NaCl-type LaS by DFT-PBE → magnetic moment per formula unit 0.00 μB
lithium niobate-type MgTiO3 by r²SCANh → magnetic moment per formula unit 0.00 μB
SiB2O5 (C2) by DFT-r2SCAN → magnetic moment per formula unit 0.00 μB
AuBiSb (P213) by r²SCAN+rVV10 → magnetic moment per formula unit 0.00 μB
BaIrO3 (Pm-3m) by RPBE (remark: in its own antiferromagnetic order) → magnetic moment per formula unit 0.00 μB
K3Os2O7 (I4/mmm) by DFT-r2SCAN → magnetic moment per formula unit 0.00 μB
β-Hg2MoO4 (P21/c) by r²SCAN+rVV10 → magnetic moment per formula unit 0.00 μB
NO2 (C2221) by rev-vdW-DF2 → magnetic moment per formula unit 0.00 μB